{"formula": "Mn2Ni3Al intermetallic", "sg": "No. 164", "xc": "r2SCAN", "unscreened plasma frequency [eV]": 5.27, "v_F,rms [×10⁵ m/s]": 4.10, "product of electrical resistivity ρ and carrier mean free path λ [×10⁻¹⁶ Ω m²]": 10.5, "minimum plasma energy ħω_p [eV]": 4.11, "maximum plasma frequency [eV]": 5.77, "product of resistivity and electron mean free path along the most favourable axis [×10⁻¹⁶ Ω m²]": 9.40}
{"formula": "VNi3Ga2", "sg": "P4/mmm", "xc": "r2SCAN", "unscreened plasma frequency [eV]": 4.05, "v_F,rms [×10⁵ m/s]": 3.59, "product of electrical resistivity ρ and carrier mean free path λ [×10⁻¹⁶ Ω m²]": 11.8, "minimum plasma energy ħω_p [eV]": 3.49, "maximum plasma frequency [eV]": 4.31, "product of resistivity and electron mean free path along the most favourable axis [×10⁻¹⁶ Ω m²]": 10.1}
{"formula": "NiCu5", "sg": "Amm2", "xc": "r2SCAN", "unscreened plasma frequency [eV]": 6.38, "v_F,rms [×10⁵ m/s]": 6.34, "product of electrical resistivity ρ and carrier mean free path λ [×10⁻¹⁶ Ω m²]": 8.13, "minimum plasma energy ħω_p [eV]": 6.31, "maximum plasma frequency [eV]": 6.46, "product of resistivity and electron mean free path along the most favourable axis [×10⁻¹⁶ Ω m²]": 7.40}
{"formula": "CaLa2PdIn3Ge2", "sg": "No. 38", "xc": "r2SCAN", "unscreened plasma frequency [eV]": 2.78, "v_F,rms [×10⁵ m/s]": 4.43, "product of electrical resistivity ρ and carrier mean free path λ [×10⁻¹⁶ Ω m²]": 29.5, "minimum plasma energy ħω_p [eV]": 2.64, "maximum plasma frequency [eV]": 2.88, "product of resistivity and electron mean free path along the most favourable axis [×10⁻¹⁶ Ω m²]": 25.0}
{"formula": "Y3ThRu4 intermetallic", "sg": "No. 166", "xc": "r2SCAN", "unscreened plasma frequency [eV]": 4.37, "v_F,rms [×10⁵ m/s]": 5.72, "product of electrical resistivity ρ and carrier mean free path λ [×10⁻¹⁶ Ω m²]": 15.4, "minimum plasma energy ħω_p [eV]": 4.34, "maximum plasma frequency [eV]": 4.38, "product of resistivity and electron mean free path along the most favourable axis [×10⁻¹⁶ Ω m²]": 14.8}
{"formula": "WRu4Ga3 intermetallic", "sg": "No. 166", "xc": "r2SCAN", "unscreened plasma frequency [eV]": 3.51, "v_F,rms [×10⁵ m/s]": 4.63, "product of electrical resistivity ρ and carrier mean free path λ [×10⁻¹⁶ Ω m²]": 19.1, "minimum plasma energy ħω_p [eV]": 2.96, "maximum plasma frequency [eV]": 3.75, "product of resistivity and electron mean free path along the most favourable axis [×10⁻¹⁶ Ω m²]": 16.8}
{"formula": "SrPt3In3", "sg": "Pmmn", "xc": "r2SCAN", "unscreened plasma frequency [eV]": 4.68, "v_F,rms [×10⁵ m/s]": 6.28, "product of electrical resistivity ρ and carrier mean free path λ [×10⁻¹⁶ Ω m²]": 15.2, "minimum plasma energy ħω_p [eV]": 3.34, "maximum plasma frequency [eV]": 5.65, "product of resistivity and electron mean free path along the most favourable axis [×10⁻¹⁶ Ω m²]": 10.6}
{"formula": "YPt3Zn2 intermetallic", "sg": "No. 194", "xc": "r2SCAN", "unscreened plasma frequency [eV]": 5.07, "v_F,rms [×10⁵ m/s]": 6.49, "product of electrical resistivity ρ and carrier mean free path λ [×10⁻¹⁶ Ω m²]": 13.5, "minimum plasma energy ħω_p [eV]": 4.08, "maximum plasma frequency [eV]": 5.50, "product of resistivity and electron mean free path along the most favourable axis [×10⁻¹⁶ Ω m²]": 11.5}
{"formula": "Nb5Ga4 intermetallic", "sg": "No. 193", "xc": "r2SCAN", "unscreened plasma frequency [eV]": 2.64, "v_F,rms [×10⁵ m/s]": 3.46, "product of electrical resistivity ρ and carrier mean free path λ [×10⁻¹⁶ Ω m²]": 26.3, "minimum plasma energy ħω_p [eV]": 2.43, "maximum plasma frequency [eV]": 3.00, "product of resistivity and electron mean free path along the most favourable axis [×10⁻¹⁶ Ω m²]": 22.9}
{"formula": "LuCdSn intermetallic", "sg": "No. 139", "xc": "r2SCAN", "unscreened plasma frequency [eV]": 4.01, "v_F,rms [×10⁵ m/s]": 7.87, "product of electrical resistivity ρ and carrier mean free path λ [×10⁻¹⁶ Ω m²]": 24.7, "minimum plasma energy ħω_p [eV]": 2.78, "maximum plasma frequency [eV]": 4.50, "product of resistivity and electron mean free path along the most favourable axis [×10⁻¹⁶ Ω m²]": 19.7}
{"formula": "YPt2Al intermetallic", "sg": "No. 62", "xc": "r2SCAN", "unscreened plasma frequency [eV]": 3.47, "v_F,rms [×10⁵ m/s]": 4.08, "product of electrical resistivity ρ and carrier mean free path λ [×10⁻¹⁶ Ω m²]": 18.0, "minimum plasma energy ħω_p [eV]": 2.87, "maximum plasma frequency [eV]": 4.16, "product of resistivity and electron mean free path along the most favourable axis [×10⁻¹⁶ Ω m²]": 12.4}
{"formula": "HfTi2 intermetallic", "sg": "No. 63", "xc": "r2SCAN", "unscreened plasma frequency [eV]": 3.35, "v_F,rms [×10⁵ m/s]": 3.11, "product of electrical resistivity ρ and carrier mean free path λ [×10⁻¹⁶ Ω m²]": 14.8, "minimum plasma energy ħω_p [eV]": 2.38, "maximum plasma frequency [eV]": 3.80, "product of resistivity and electron mean free path along the most favourable axis [×10⁻¹⁶ Ω m²]": 11.1}
{"formula": "PdPtZn", "sg": "Cm", "xc": "r2SCAN", "unscreened plasma frequency [eV]": 5.70, "v_F,rms [×10⁵ m/s]": 6.18, "product of electrical resistivity ρ and carrier mean free path λ [×10⁻¹⁶ Ω m²]": 10.1, "minimum plasma energy ħω_p [eV]": 4.97, "maximum plasma frequency [eV]": 6.41, "product of resistivity and electron mean free path along the most favourable axis [×10⁻¹⁶ Ω m²]": 7.76}
{"formula": "yttrium iridium silicide (Y3IrSi3)", "sg": "No. 12", "xc": "r2SCAN", "unscreened plasma frequency [eV]": 2.13, "v_F,rms [×10⁵ m/s]": 2.69, "product of electrical resistivity ρ and carrier mean free path λ [×10⁻¹⁶ Ω m²]": 31.0, "minimum plasma energy ħω_p [eV]": 1.89, "maximum plasma frequency [eV]": 2.41, "product of resistivity and electron mean free path along the most favourable axis [×10⁻¹⁶ Ω m²]": 24.2}
{"formula": "Hf2Ir3In2 intermetallic", "sg": "No. 166", "xc": "r2SCAN", "unscreened plasma frequency [eV]": 3.63, "v_F,rms [×10⁵ m/s]": 6.02, "product of electrical resistivity ρ and carrier mean free path λ [×10⁻¹⁶ Ω m²]": 23.9, "minimum plasma energy ħω_p [eV]": 3.50, "maximum plasma frequency [eV]": 3.87, "product of resistivity and electron mean free path along the most favourable axis [×10⁻¹⁶ Ω m²]": 21.1}
{"formula": "Ni2RhGa intermetallic", "sg": "No. 123", "xc": "r2SCAN", "unscreened plasma frequency [eV]": 5.28, "v_F,rms [×10⁵ m/s]": 4.36, "product of electrical resistivity ρ and carrier mean free path λ [×10⁻¹⁶ Ω m²]": 8.64, "minimum plasma energy ħω_p [eV]": 4.62, "maximum plasma frequency [eV]": 5.58, "product of resistivity and electron mean free path along the most favourable axis [×10⁻¹⁶ Ω m²]": 8.29}